Simulation summary

With r²SCAN, we obtain for Y₅Mg (space group R32) a density of 4.05 g/cm³, an energy above competing phases of 64 meV/atom, a cohesive energy of 3.69 eV/atom and a states at Fermi level of 1.07 per eV per atom.

Calculations on Li2MoO4 (space group I-42d) with GGA-PBE yield a density of 3.18 g/cm³, an energy above competing phases of 23 meV/atom and a cohesive energy of 5.33 eV/atom. As measured, Li2MoO4 (R-3) has a density of 3.03 g/cm³ (single crystal).

With r²SCAN, we obtain for TiCo₇ (space group Fm-3m) a density of 8.44 g/cm³, a cohesive energy of 4.77 eV/atom and a states at Fermi level of 0.49 per eV per atom.

With GGA-PBEsol, we obtain for A15 Ta3Au (space group Pm-3n) a density of 17.76 g/cm³, a mean distance to the nearest neighbour of 2.662 Å, a lattice constant a of 5.172 Å and a mean distance from the Ta site to its 14 nearest neighbours of 3.006 Å. In experiments on it, a = 5.224 Å (A15).

Calculations on Rb3PdC2F (space group P4/mmm) with r²SCAN+rVV10 yield a density of 3.74 g/cm³, an energy above competing phases of 67 meV/atom and a cohesive energy of 4.10 eV/atom.

Calculations on MgIn2S4 (space group Fd-3m) (no spin) with r²SCAN yield a density of 4.03 g/cm³ and a cohesive energy of 3.66 eV/atom. Experiment gives MgIn2S4 (spinel, Fd-3m) a density of 4.132 g/cm³ (X-ray density).

Calculations on NbOCl2 (space group C2/m) with r²SCAN+rVV10 yield a density of 3.73 g/cm³, an energy above competing phases of -34 meV/atom and a cohesive energy of 5.19 eV/atom.

Calculations on YbMnGe (space group Pnma) with r²SCAN yield a density of 8.31 g/cm³, an energy above competing phases of -50 meV/atom, a cohesive energy of 3.67 eV/atom and a states at Fermi level of 0.61 per eV per atom.